Computed values

rock-salt aluminum nitride, Tm replacing Al / DFT-HSE06 (remark: 4f levels left out) / transition level ε(−1/0) measured from the VBM: 5.66 eV / transition level ε(−1/0) measured down from the CBM: 0.39 eV
MoRu₃(100) slab (space group Pmmn, no. 59), terminated by MoRu₃ over MoRu₃ / DFT-r2SCAN / outward displacement of the outermost Mo atoms relative to the slab centre: -0.12 Å / outward displacement of the outermost Ru atoms relative to the slab centre: -0.07 Å
Sc₄C₂P (space group Cmcm, no. 63) / DFT-r2SCAN / total magnetic moment per atom: 0.0 μB/atom
CsCl-type DyZn / DFT-r2SCAN / NN Dy–Zn separation: 3.07 Å
La₂IrAuC (space group P4/mmm, no. 123) / DFT-r2SCAN / resistivity–mean free path product along the worst axis: 17.8 ×10⁻¹⁶ Ω m²
Fm-3m ThN(111) on Pm-3n Cr3Si(111) / r2SCAN+rVV10 / work of separation (WoS): 4.12 J m⁻² / minimum distance across the interface d_min: 2.87 Å / V_CPD: -0.92 eV
Sr₃IrO₆ (space group P2₁/c, no. 14), neutral vacancy on the O sublattice (site 3 of 3), 40-atom supercell / r2SCAN+D3(BJ)-ATM (remark: not the ground state) / total spin moment per cell: 10 μB / highest spin moment of any atom: 1.338 μB
GaCr₅Se₈ (space group F-43m, no. 216) / DFT-r2SCAN / mean atomic volume: 21 Å³/atom